1. Hf2TaB6 (P6/mmm, hexagonal): DFT (r2SCAN) G 239 GPa, tensile modulus 556 GPa
2. TaVMo6 (P4/mmm, tetragonal): DFT (r2SCAN) G 110 GPa, tensile modulus 288 GPa, transverse contraction ratio 0.31, mass per unit volume 10.8 g/cm^3, hydrostatic bulk modulus 256 GPa, Ranganathan–Ostoja-Starzewski anisotropy index 0.35
3. ScIr2Sn2 (Pmmn, orthorhombic): r²SCAN+rVV10 G 68 GPa, tensile modulus 179 GPa
4. As2TeSe2 (R3m): r²SCAN+rVV10 G 22.3 GPa, tensile modulus 56.3 GPa, transverse contraction ratio 0.26, mass per unit volume 5.84 g/cm^3, hydrostatic bulk modulus 34.9 GPa, Ranganathan–Ostoja-Starzewski anisotropy index 1.7
5. ScFe3Rh4 (P4/mmm, tetragonal): DFT (r2SCAN) G 77.6 GPa, tensile modulus 205 GPa, transverse contraction ratio 0.32, mass per unit volume 9.18 g/cm^3, hydrostatic bulk modulus 192 GPa, Ranganathan–Ostoja-Starzewski anisotropy index 0.15
6. SrCuAg (P-6m2, hexagonal): DFT (r2SCAN) G 19.8 GPa, tensile modulus 52.1 GPa, transverse contraction ratio 0.31, mass per unit volume 5.88 g/cm^3, hydrostatic bulk modulus 44.1 GPa, Ranganathan–Ostoja-Starzewski anisotropy index 0.33
7. CdIn4I6 (P4/mnc): r²SCAN+rVV10 G 10.4 GPa, tensile modulus 26.3 GPa, transverse contraction ratio 0.26, mass per unit volume 5.66 g/cm^3, hydrostatic bulk modulus 18.5 GPa, Ranganathan–Ostoja-Starzewski anisotropy index 0.64
8. NiFe2(PO4)2 (P21/c): r²SCAN+U G 47.0 GPa, tensile modulus 122 GPa, transverse contraction ratio 0.30, mass per unit volume 4.04 g/cm^3, hydrostatic bulk modulus 96.9 GPa, Ranganathan–Ostoja-Starzewski anisotropy index 0.65
9. Ni3Zn2Al (P4/mmm, tetragonal): DFT (r2SCAN) G 49.9 GPa, tensile modulus 136 GPa, transverse contraction ratio 0.37, mass per unit volume 7.94 g/cm^3, hydrostatic bulk modulus 171 GPa, Ranganathan–Ostoja-Starzewski anisotropy index 16
10. CuTe2I (P21/c, monoclinic): r²SCAN+rVV10 G 11.6 GPa, tensile modulus 29.3 GPa, transverse contraction ratio 0.26, mass per unit volume 5.90 g/cm^3, hydrostatic bulk modulus 17.9 GPa, Ranganathan–Ostoja-Starzewski anisotropy index 2.7
11. Ca2CuGa3Al4 (P-4m2): DFT (r2SCAN) G 38.0 GPa, tensile modulus 96.4 GPa, transverse contraction ratio 0.27, mass per unit volume 3.98 g/cm^3, hydrostatic bulk modulus 68.8 GPa, Ranganathan–Ostoja-Starzewski anisotropy index 0.16
12. Fe2IrGa (F-43m): DFT (r2SCAN) G 49 GPa
13. Nb2Co2Au (P4/mbm, tetragonal): DFT (r2SCAN) G 92.7 GPa, tensile modulus 240 GPa, transverse contraction ratio 0.29, mass per unit volume 11.3 g/cm^3, hydrostatic bulk modulus 193 GPa, Ranganathan–Ostoja-Starzewski anisotropy index 0.06
14. Sc5NbN6 (C2/m, monoclinic): DFT (r2SCAN) G 178 GPa, tensile modulus 426 GPa
15. SrPdIn4 (Cmcm, orthorhombic): r²SCAN+rVV10 G 30 GPa, tensile modulus 77 GPa
16. SrCaPtZn (Amm2): DFT (r2SCAN) G 19.8 GPa, tensile modulus 51.6 GPa, transverse contraction ratio 0.30, mass per unit volume 6.08 g/cm^3, hydrostatic bulk modulus 42.7 GPa, Ranganathan–Ostoja-Starzewski anisotropy index 0.14